Calculated properties

Q: What does r²SCAN+rVV10 give for Fm-3m Pt(100) on I-4 InPS4(100) (remark: this method failed a lab check: work of separation)?
A: The work of separation W_sep is 2.04 J/m2.

Q: What does r2SCAN give for EuTa2WS6 (Amm2)?
A: The theoretical bandgap is 0.00 eV.

Q: What does HSE06+BSE give for potassium hexafluorostannate (P-31m)?
A: The ground-state direct-exciton binding energy is 3.248 eV, the energy of the lowest optically active exciton is 5.259 eV and the index of refraction n at a wavelength of 589 nm accounting for electron-hole attraction is 1.445.

Task: estimate the r2SCAN result for GaCuPtMn (F-43m).
Answer: theoretical Eg (with SOC) 0.00 eV

Task: estimate the r2SCAN result for K3ScSi2O7 (P63/mmc).
Answer: phonon cut-off frequency ν_max 1091 cm^-1, frequency of the highest longitudinal optical (LO) mode at the Γ point 1091 cm^-1, DOS-weighted average phonon frequency ωav 393 cm^-1, Debye temperature θD from the average phonon frequency 754 K, largest frequency gap in the phonon band structure 216 cm^-1 and energy of zero-point lattice vibrations 73.1 meV/atom

Q: What does r2SCAN give for Rh4Ru3Cr2 (P-1)?
A: The minimum Cr–Ru interatomic distance is 2.59 Å, the minimum Cr–Rh interatomic distance is 2.60 Å, the Ru–Ru nearest-neighbor distance is 2.61 Å and the minimum Ru–Rh interatomic distance is 2.63 Å.

Task: estimate the r2SCAN result for MnPd3Ge2 (Pnma).
Answer: volume magnetization μ0M 0.51 T and spin polarisation P(EF) -25 %

Q: What does r²SCAN+rVV10 give for the CrAsS4 (31-3) surface (C2/m) (S (out of CrAsS4) termination above CrAsS3 (out of CrAsS4) and CrAsS4)?
A: The γ_surf is 0.44 J/m2.

Task: estimate the PBEsol result for SnAg2CuTe4 (I-42m).
Answer: electronic density of states near the Fermi level (within about 0.2 eV) 0.450 states/eV per atom

Q: What does r2SCAN give for Au2RhZr (I-4m2)?
A: The ratio of absorption cross-section to particle volume for a small sphere suspended in water at wavelengths of 400 to 700 nm is 9.7 μm²/μm³ and the ratio of absorption cross-section to particle volume for a small sphere suspended in water at wavelengths of 700 to 1350 nm is 2.8 μm²/μm³.

Task: estimate the r²SCAN with HSE06 band edges result for the strontium self-interstitial in matlockite-type strontium fluorochloride (remark: further charges may be stable).
Answer: ε(+/2+) − Ev 5.75 eV, Ec − ε(+/2+) 1.62 eV, ε(0/+) − Ev 6.60 eV and Ec − ε(0/+) 0.77 eV

Q: What does r2SCAN give for GaZn2La (P63/mmc)?
A: The plasma frequency ωp is 3.47 eV, the rms band velocity at the Fermi level is 6.81 ×10⁵ m/s, the ρ0λ product is 29.5 ×10⁻¹⁶ Ω m², the minimum plasma energy ħω_p is 3.11 eV, the highest plasma frequency ωp in any direction is 3.64 eV and the product of resistivity and electron mean free path along the most favourable axis is 26.9 ×10⁻¹⁶ Ω m².

Q: What does PBEsol+SOC give for PdNb (P4/nmm)?
A: The electronic density of states near the Fermi level (within about 0.4 eV) is 0.801 states/eV per atom.

Q: What does r2SCAN give for Sn3Th5 (P63/mcm)?
A: The interband contribution to ε2 at 3 eV is 13 and the interband contribution to ε2 at 5 eV is 7.0.

Q: What does r2SCAN give for Cr3NbTa3 (P-6m2)?
A: The electronic density of states near the Fermi level (within about 0.4 eV) is 0.782 states/eV per atom and the energy relative to the composition-weighted average of Ta4Cr3 and Nb4Cr3 in their P6/mmm forms is 0.277 meV/atom.

Q: What does HSE06 give for an aluminum–tungsten defect pair (Al_Hf–W_Hf) in HZO (Pc) (ordered alloy) (remark: some electrons of Al_Hf–W_Hf(-5) may be the host's own; Al_Hf–W_Hf(-5) may not be converged; some electrons of W_Hf(-4) may be the host's own)?
A: The pair binding energy for Al_Hf⁻ + W_Hf⁴⁻ → (Al_Hf-W_Hf)⁵⁻ (positive if bound) is -0.06 eV.

Task: estimate the HSE06 with spin–orbit coupling result for wurtzite boron arsenide (P63mc).
Answer: Seebeck coefficient α at 900 K without doping -207 μV K⁻¹

Task: estimate the r2SCAN result for CoVBaP2 (I-4m2) (external pressure of 6 GPa).
Answer: a-axis length 3.789 Å, c-axis lattice parameter 12.58 Å, crystal density 5.688 g/cc, mean nearest-neighbor separation 2.480 Å, shortest Ba–neighbor distance in the first coordination shell 3.267 Å and distance from barium to the furthest atom in its first coordination sphere 3.789 Å

Q: What does r²SCAN+rVV10 give for Ca2Na4GeAs4 (Cc)?
A: The number of electrons in occupied 4s states per Ge atom is 1.3, the centroid of the occupied Ge 4s PDOS (E_VBM = 0) is -9.42 eV, the number of electrons in occupied 4p states per Ge atom is 2.6, the number of electrons in occupied 4s states per As atom is 1.7, the centroid of the occupied As 4s PDOS (E_VBM = 0) is -9.82 eV and the number of electrons in occupied 4p states per As atom is 4.5.

Q: What does r²SCAN+rVV10 give for GaInMgSe4 (I-4)?
A: The total magnetic moment per atom is 0.00 μB per atom.

Q: What does r2SCAN give for MgZn4Al (Immm)?
A: The plasma frequency ωp is 9.37 eV, the rms band velocity at the Fermi level is 13.9 ×10⁵ m/s, the ρ0λ product is 8.02 ×10⁻¹⁶ Ω m², the minimum plasma energy ħω_p is 8.69 eV, the highest plasma frequency ωp in any direction is 10.26 eV and the product of resistivity and electron mean free path along the most favourable axis is 6.74 ×10⁻¹⁶ Ω m².

Task: estimate the SevenNet-0 (machine-learned potential) result for La2P (I4/mmm) ((001) biaxial strain, ε = -2.25%).
Answer: strain energy per atom 5.805 meV/atom and half-trace of the in-plane stress tensor (compression negative) -1.596 GPa

Q: What does a search for surface states (r²SCAN+rVV10) give for BaMg2P2 (P-3m1)?
A: The theoretical intrusion of empty surface bands into the bulk gap is 0.00 eV, the theoretical energy by which filled surface states extend into the bandgap is 0.00 eV and the theoretical combined extension of occupied and unoccupied surface states into the gap is 0.00 eV.

Task: estimate the r²SCAN+U result for MnCd2SrF8 (I-4).
Answer: volume magnetization μ0M 0.36 T

Q: What does PBEsol give for Al5Ni2Ru3 (P2/m)?
A: The electronic density of states near the Fermi level (within about 0.4 eV) is 0.316 states/eV per atom.

Task: estimate the r²SCAN+rVV10 with HSE06 band edges result for Co on Sn's site in Cu2HgSnTe4 (I-42m) (in the growth that favours it most).
Answer: formation energy at the VBM for charge state -1 1.22 eV and formation energy at the VBM for charge state -2 1.57 eV

Q: What does r2SCAN give for NbTaB3 (Cmcm)?
A: The bulk modulus B is 300 GPa.

Task: estimate the r²SCAN+rVV10 result for AuSb7Te16F48 (P1).
Answer: G-modulus 9 GPa and Young's modulus E 23 GPa

Task: estimate the HSE06 result for Cu2SrO2 (I41/amd).
Answer: theoretical bandgap 3.26 eV
In the lab, it shows a band gap of 3.2 eV (p-type).

Task: estimate the r2SCAN result for Ta3Ca2Na2O10 (I4/mmm).
Answer: G-modulus 58.4 GPa, Young's modulus E 153 GPa, Poisson's ratio ν 0.31, crystal density 6.21 g/cc and incompressibility K 129 GPa

Task: estimate the r2SCAN result for MnAcOTe2 (C2/m).
Answer: minimum Mn–O interatomic distance 2.11 Å, minimum Ac–O interatomic distance 2.50 Å and minimum Mn–Te interatomic distance 2.78 Å

Task: estimate the r2SCAN result for Mn4RhPd3 (Pmmm).
Answer: total magnetic moment per atom 0.00 μB per atom